Q: What does r2SCAN give for black dioptase (CuSiO3) in R-3?
A: The vibrational entropy (50 K) is 5.0 J/(mol K), the vibrational entropy (100 K) is 19.5 J/(mol K), the vibrational entropy (200 K) is 51.5 J/(mol K), the vibrational entropy (298 K) is 80.5 J/(mol K), the vibrational entropy (600 K) is 148.0 J/(mol K) and the vibrational entropy (1000 K) is 206.5 J/(mol K).

Q: What does r2SCAN give for Hf6CN in P-31c?
A: The energy above hull is 61 meV/atom, the cohesive energy is 7.08 eV/atom, the states at Fermi level is 0.68 per eV per atom, the unenhanced Sommerfeld coefficient is 12.72 mJ/(mol K²), the density is 12.83 g/cm³ and the formation energy with spin-orbit coupling is -0.762 eV/atom.